{"formula": "YCo4Ni", "sg": "P-6m2", "xc": "DFT (r2SCAN)", "theoretical band gap [eV]": 0.00}